formula  space group  method  calculated direct band gap [eV]
BeGaSiP3  Cc  r2SCAN+rVV10  1.35